Calculated properties

r2SCAN run on GeIr2LaSn in P4/nmm finished: La-5d N(EF) per eV per La atom = 0.79, La-4f N(EF) per eV per La atom = 0.093, Ir-5d N(EF) per eV per Ir atom = 0.49, Sn-5s N(EF) per eV per Sn atom = 0.064, Sn-5p N(EF) per eV per Sn atom = 0.29, Ge-4s N(EF) per eV per Ge atom = 0.023
r2SCAN run on AgAlCaLa in F-43m finished: Ca-3d N(EF) per eV per Ca atom = 0.40, La-5d N(EF) per eV per La atom = 0.82, La-4f N(EF) per eV per La atom = 0.12, Ag-4d N(EF) per eV per Ag atom = 0.079, Al-3p N(EF) per eV per Al atom = 1.10